KBiSSe (R3m), (11-20) surface, 10.4 Å film; HSE12s; calculated E_g (direct) 1.955 eV
HgNO₃I (Pnma, orthorhombic), sheet, 1 layer; HSEsol; calculated E_g (direct) 4.035 eV
SrSiO₃ (Pm3̄m, cubic), -1.5% biaxial strain in the (001) plane; r²SCAN0; calculated E_g (direct) 7.246 eV; strain energy per atom 5.858 meV per atom; mean biaxial stress (tension positive) -6.371 GPa
Ni2In-type SrF2 (P63/mmc), at 12 GPa; B3LYP; calculated E_g (direct) 9.345 eV; median energy of optical transitions 17.43 eV
YGaO₃ (P4mm, tetragonal), on the lattice of BiGaO3; rev-vdW-DF2; calculated E_g (direct) 3.093 eV
InGa₃PSb₂As (Pmm2, orthorhombic), -2% uniaxial strain along [001]; HSE06; calculated E_g (direct) 0.549 eV; strain energy per atom 2.292 meV per atom; σ (uniaxial, tension positive) -1.356 GPa
Ti₂PtNiGe₂ (R3m, rhombohedral); LDA; calculated E_g (direct) 1.209 eV
MgPb3Sn2S6 (P3m1); r²SCAN; calculated E_g (direct) 0.378 eV